Calculated properties

InAl5P6 in No. 21 was studied in PBEsol, where its lowest q = 0 optical phonon frequency ν_opt (minus sign if imaginary) equals 85.74 cm^-1, its mean high-frequency relative permittivity equals 8.719, its mean linear expansion coefficient α at room temperature equals 3.102 ppm/°C, its Grüneisen constant γ at room temperature equals 0.472, its isobaric heat capacity at room temperature equals 252.2 J/(mol K) and its standard entropy at 298.15 K equals 275.6 J/(mol K).